First-principles data

rhombohedral Bi1 Sc1 Se2 (R-3m, no. 166) by r²SCAN+rVV10, with independent particles => imaginary refractive index k of the film at 248 nm 1.83, n_film(248 nm) 1.81
rhombohedral Cl12 Sc7 (R3, no. 146) by r²SCAN with the gap of HSE06, with independent particles => imaginary refractive index k of the film at 248 nm 0.28, n_film(248 nm) 1.72
B1 NbC by r²SCAN+rVV10, with independent particles => imaginary refractive index k of the film at 248 nm 2.56, n_film(248 nm) 2.57